We ran r2SCAN+rVV10 on Ag2P2O5F2 (space group C2/c) and found that its average electron effective mass is 0.50 m_e.
We ran r2SCAN+U on Ba4Mn3O10 (space group Cmce) (at 600 K) and found that its frequency at 50% cumulative lattice thermal conductivity is 55 cm-1 and its frequency at 90% cumulative lattice thermal conductivity is 332 cm-1.